When trigonal W₂MoS₄Te₂ [P3m1] is calculated with PBEsol+DMFT, the electronic heat capacity coefficient γ is 1.431 mJ/(mol K²).

When monoclinic lutetium pyrosilicate (Lu₂Si₂O₇) [C2/m] is calculated with PBEsol, quasi-harmonic to first order, at constant pressure, with the electrons' part, if any, the heat capacity at constant pressure at 300 K by PBEsol is 191 J/(mol K).

When trigonal TaV₂S₅Se [P3m1] is calculated with PBEsol+DMFT, the electronic heat capacity coefficient γ is 35.829 mJ/(mol K²).

We ran r2SCAN+rVV10, harmonic on orthorhombic RbZr₂SeS₃ [Cmcm] and found that its ratio of the lowest phonon gap's upper edge to its lower (1 if there is no gap) by r2SCAN is 1.15, its zero-point energy by r2SCAN is 32.4 meV per atom and its vibrational entropy at 298 K by r2SCAN is 242.2 J/(mol K).

We ran PBEsol+DMFT on orthorhombic WTi₂IrO₈ [Cmm2] (at 20 GPa) and found that its electronic heat capacity coefficient γ is 7.09 mJ/(mol K²).

When tetragonal LaPtZnGe₂ [I-4m2] is calculated with r2SCAN, the energy above hull is 38 meV/atom, the cohesive energy is 4.58 eV/atom, the states at Fermi level is 0.24 per eV per atom, the unenhanced Sommerfeld coefficient is 2.80 mJ/(mol K²), the density is 9.37 g/cm³ and the formation energy with spin-orbit coupling is -0.798 eV/atom.

When rhombohedral Cu₇Be₆ [R-3m] is calculated with r2SCAN, harmonic, at constant volume, the harmonic heat capacity at 298 K by r2SCAN is 261 J/(mol K).

When cubic Ca₆SnO₈ [Fm-3m] is calculated with r2SCAN, the isochoric heat capacity (50 K) is 28 J/(mol K), the isochoric heat capacity (100 K) is 116 J/(mol K), the isochoric heat capacity (200 K) is 249 J/(mol K), the isochoric heat capacity (298 K) is 306 J/(mol K), the isochoric heat capacity (600 K) is 356 J/(mol K) and the isochoric heat capacity (1000 K) is 368 J/(mol K).

When Pt10NiPd [Cm] is calculated with PBEsol+DMFT, the electronic heat capacity coefficient γ is 62.23 mJ/(mol K²).

When tetragonal SrMgSb₂ [I4/mmm] is calculated with r2SCAN+rVV10, the energy above hull is 28 meV/atom, the cohesive energy is 3.20 eV/atom, the states at Fermi level is 0.19 per eV per atom, the unenhanced Sommerfeld coefficient is 1.80 mJ/(mol K²), the density is 4.98 g/cm³ and the formation energy with spin-orbit coupling is -0.862 eV/atom.

When NbOs2Ir [P4/mmm] is calculated with r2SCAN, the energy above hull is 24 meV/atom, the cohesive energy is 7.75 eV/atom, the states at Fermi level is 0.81 per eV per atom, the unenhanced Sommerfeld coefficient is 7.64 mJ/(mol K²), the density is 18.6 g/cm³ and the formation energy with spin-orbit coupling is -0.308 eV/atom.

We ran r2SCAN on tetragonal Y₆InAl [P4/mmm] and found that its energy above hull is 54 meV/atom, its cohesive energy is 4.10 eV/atom, its states at Fermi level is 0.72 per eV per atom, its unenhanced Sommerfeld coefficient is 13.52 mJ/(mol K²) and its density is 4.96 g/cm³.